First-principles data

Task: estimate the MACE-MPA-0 (machine-learned potential) result for GaSc3AlN5 in R3m.
Answer: unit-cell volume (hexagonal axes) 315.5 Å³ and number of formula units Z 3

Task: estimate the r2SCAN result for HfGeO4 in #141.
Answer: unit-cell volume 278.4 Å³ and number of atoms in the cell 24

Q: What does PBEsol give for Cd2SnGeP2As2 in C2?
A: The unit-cell volume (16 atoms) is 398.9 Å³.

Q: What does PBEsol give for Ga4Al3N7 (gallium aluminum nitride) in #160?
A: The unit-cell volume (hexagonal axes) is 461.8 Å³ and the number of atoms in the cell is 42.